Computed values

| Formula | Space group | Method | Result |
|---|---|---|---|
| La2MgPt4Si3 | P-4m2 | r²SCAN | interband ε2 (0.5 eV) 70; interband ε2 (0.75 eV) 50; interband ε2 (1 eV) 32; interband ε2 (1.25 eV) 20; interband ε2 (1.5 eV) 18; interband ε2 (2 eV) 12 |
| RhZn3 | I4/mmm | r²SCAN | interband ε2 (3 eV) 14; interband ε2 (5 eV) 8.8 |
| Ti4Co5Al | P4/mmm | r²SCAN | interband ε2 (3 eV) 26; interband ε2 (5 eV) 10 |
| CoGeU | P63/mmc | r²SCAN | interband ε2 (3 eV) 16; interband ε2 (5 eV) 9.6 |
| Ca4MgIr | C2/c | r²SCAN | interband ε2 (3 eV) 5.1; interband ε2 (5 eV) 3.2 |
| As2GeZn | R3m | r²SCAN | interband ε2 (0.5 eV) 9.0; interband ε2 (0.75 eV) 6.4; interband ε2 (1 eV) 7.8; interband ε2 (1.25 eV) 7.0; interband ε2 (1.5 eV) 7.9; interband ε2 (2 eV) 5.2 |
| WCo3 | Pm-3m | r²SCAN | interband ε2 (0.5 eV) 11; interband ε2 (0.75 eV) 28; interband ε2 (1 eV) 56; interband ε2 (1.25 eV) 52; interband ε2 (1.5 eV) 59; interband ε2 (2 eV) 63 |